Calculated properties

Compound, Symmetry, Case, Theory, Result
CrGeSbO6, No. 102, -, r2SCAN+U, density 6.15 g/cm³; energy above competing phases -1 meV/atom
YAl3O6, No. 146, uniaxial [0001] strain of +0.75%, r2SCAN, lattice constant a 5.015 Å; lattice constant c 13.29 Å; density 4.576 g/cm³; mean distance to the nearest neighbour 1.904 Å; shortest distance from Al to its first shell of neighbours 1.852 Å; longest distance from Al to its first shell of neighbours 1.982 Å
C3H14FInN2O6P2, No. 2, -, r2SCAN+rVV10, shear modulus 12.3 GPa; Young's modulus 32.6 GPa; Poisson ratio 0.32; density 2.40 g/cm³; hydrostatic bulk modulus 27.7 GPa; universal anisotropy index 2.8
Rb2Pt3NpO12, No. 166, -, r2SCAN, magnetisation 0.13 T; spin polarisation at Fermi level -78 %